Calculations on RaYbF<sub>5</sub> [C2/c, #15] with r2SCAN yield an energy of cohesion of 5.27 eV/atom, a calculated density of 7.61 g/cc and an E<sub>form</sub> (SOC) of -4.159 eV/atom.

With r2SCAN, we obtain for Rb2Rh2NpS6 [C2/m] an energy of cohesion of 4.36 eV/atom and a calculated density of 5.04 g/cc.

With r2SCAN, we obtain for BaSr2Zn [I4/mmm] an energy of cohesion of 1.87 eV/atom and a calculated density of 3.54 g/cc.

Calculations on Sr<sub>6</sub>PN [C2/m, #12] with r²SCAN+rVV10 yield an energy of cohesion of 3.08 eV/atom and a calculated density of 3.06 g/cc.

Calculations on Ba<sub>6</sub>Ca [R-3m, #166] with r2SCAN yield an energy of cohesion of 2.04 eV/atom and a calculated density of 3.31 g/cc.

Calculations on Ti12PdIn3 [P4/mmm] with r2SCAN yield an energy of cohesion of 4.41 eV/atom and a calculated density of 5.92 g/cc.

Calculations on VS<sub>2</sub>I<sub>2</sub> [P-1, #2] with r²SCAN+rVV10 yield an energy of cohesion of 3.40 eV/atom, a calculated density of 4.44 g/cc and an E<sub>form</sub> (SOC) of -0.595 eV/atom.

With r2SCAN, we obtain for Sr2Ca3Mg2 [Cmmm] an energy of cohesion of 1.90 eV/atom and a calculated density of 2.02 g/cc.

With r2SCAN, we obtain for CeHg<sub>2</sub> [P6/mmm, #191] an energy of cohesion of 2.14 eV/atom, a calculated density of 11.99 g/cc and an E<sub>form</sub> (SOC) of -0.582 eV/atom.

Calculations on PuZr<sub>2</sub>F<sub>11</sub> [Ibam, #72] with r2SCAN yield an energy of cohesion of 5.79 eV/atom, a calculated density of 4.87 g/cc and an E<sub>form</sub> (SOC) of -4.044 eV/atom.

Calculations on RbNpI<sub>4</sub> [P-1, #2] with r²SCAN+rVV10 yield an energy of cohesion of 3.39 eV/atom, a calculated density of 4.80 g/cc and an E<sub>form</sub> (SOC) of -1.406 eV/atom.

With r²SCAN+rVV10, we obtain for AuNpI<sub>5</sub> [C2/c, #15] an energy of cohesion of 3.03 eV/atom, a calculated density of 6.11 g/cc and an E<sub>form</sub> (SOC) of -0.729 eV/atom.